Calculated properties

Q: What does r²SCANh give for F6MnZn2 in C2/m, no. 12 (remark: the magnetic order is undecided)?
A: The maximum local magnetic moment is 4.26 Bohr magnetons and the saturation magnetization is 0.00 T.

Task: estimate the PBEsol+DMFT result for Ag5Ni4 in I4/mmm, no. 139.
Answer: largest screened d-shell local moment in the paramagnetic phase 0.402 Bohr magnetons, largest instantaneous d-electron local moment 1.014 Bohr magnetons and m*/m_band 2.705

Q: What does PET-MAD, harmonic, on a structure that the potential relaxed and DFT didn't give for BCoO6W in C2, no. 5?
A: The lowest Γ-point optical phonon frequency from a machine-learned potential (negative if imaginary) is 14 cm^-1, the ω_max(Γ) (MLIP, no LO-TO splitting) is 1550 cm^-1, the lowest phonon frequency at cell-doubling wavevectors from a machine-learning potential (negative if imaginary) is 4 cm^-1, the largest imaginary phonon frequency from a machine-learning potential (given as negative, 0 if none) is 0 cm^-1, the maximum phonon frequency (machine-learning potential) is 1557 cm^-1 and the ⟨ωph⟩ (ML potential) is 485 cm^-1.

Task: estimate the DFT (r2SCAN) result for YNi4Ga6 in P-6m2.
Answer: spectral reflectance R(λ) at 450 nm 48 %, spectral reflectance R(λ) at 550 nm 57 %, spectral reflectance R(λ) at 633 nm 62 % and spectral reflectance R(λ) at 650 nm 62 %

Q: What does r²SCAN shifted to the HSE06 gap give for As3O12RbSn2 in R-3c, no. 167?
A: The long-wavelength refractive index is 1.69, the high-frequency dielectric constant is 2.85, the RI at 589 nm is 1.71, the zero-frequency electronic birefringence Δn(0) is 0.020, the refractive-index anisotropy at 589 nm is 0.021 and the Abbe number Vd is 44.

Q: What does r²SCAN+rVV10 give for a NaTmS2(10-14) [R-3m]/ThNiSn(110) [F-43m] junction?
A: The work of separation (WoS) is 0.88 J/m^2, the shortest nearest-neighbor distance across the interface is 2.91 Å and the interface dipole Δ is -0.32 eV.

Q: What does MACE-MPA-0 (machine-learned potential) give for Ti3Ir2CoAl3 in P-62m?
A: The lowest zone-center optical phonon frequency (negative if imaginary) is 68.38 cm^-1.

Task: estimate the DFT (r2SCAN) result for Al3Ge2Sc3Zn in P-62m, no. 189.
Answer: ⟨V_Bader⟩(Sc) 11.8 Å3, ⟨V_Bader⟩(Zn) 23.8 Å3, ⟨V_Bader⟩(Al) 13.1 Å3 and ⟨V_Bader⟩(Ge) 29.7 Å3

Task: estimate the DFT (r2SCAN) result for MnPd6Sb in P4/mmm, no. 123.
Answer: maximum local magnetic moment 4.27 Bohr magnetons, saturation magnetization 0.00 T, magnitude of the spin polarisation P at the Fermi energy 0.00 % and FM stabilisation energy against the most favourable competing order -7 meV per magnetic atom

Task: estimate the r²SCAN+rVV10 result for rhombohedral SbI3 in R-3.
Answer: elastic constant C11 28.3 GPa, elastic constant C12 8.4 GPa, elastic constant C13 6.3 GPa, elastic constant C33 20.8 GPa, elastic constant C44 6.2 GPa and elastic constant C14 -0.2 GPa

Task: estimate the HSEsol result for CuPdY2 in Fm-3m, no. 225.
Answer: density of states within about 0.2 eV of the Fermi energy 0.592 states/eV per atom and ⟨vF⟩ 6.208 10⁵ m/s

Q: What does DFT (r2SCAN) give for a (100)-oriented surface of AlH2Na3O9P2 in C2/m, no. 12 (outermost layer half a plane of Na, subsurface 2 O, from the bulk band edges)?
A: The surface EA is 0.95 eV.